First-principles data

[DFT-HSE06] UP2O7 [P1]: computed energy gap = 3.45 eV
[DFT-HSE06] Ca6P3N [R-3]: computed energy gap = 2.04 eV
[DFT-HSE06] YMgO(BO3) [Pnma]: computed energy gap = 6.13 eV
[DFT-HSE06] Na3Tl3VCl8 [R-3m]: computed energy gap = 2.53 eV
[DFT-HSE06] Rb4LaU3Te8 [R-3m]: computed energy gap = 1.05 eV
[DFT-HSE06] Li2NdErSe4 [P2/m] (remark: 4f levels left out): computed energy gap = 2.22 eV
[DFT-HSE06] ordered Ba0.5Sr0.5TcO3 [P6_3/mmc]: computed energy gap = 2.80 eV
[DFT-r2SCAN] Y2Be2GeO7 [P-421m]: computed energy gap = 5.39 eV